formula & symmetry & method & average QTAIM charge of Cu [e] & average QTAIM charge of Mo [e] & average QTAIM charge of O [e] & average QTAIM charge of F [e] \\
\hline
Cu3MoO3F3 & R3 & r2SCAN meta-GGA & 0.91 & 2.69 & -1.06 & -0.74 \\